DFT results

Crystal, Case, Theory, Remark, Result
cassiterite (tin dioxide), N_O–In_Sn complex, PBE0, -, association energy for (In_Sn-N_O)′ from In_Sn′ + N_O^{×} (energy released on pairing) -0.10 eV
α-quartz silica, O_i–As_Si complex, PBE0, the host may rearrange around As_Si–O_i(-3); As_Si–O_i(-3) may not be converged, association energy for (As_Si-O_i)′′′ from As_Si′ + O_i′′ (energy released on pairing) -0.95 eV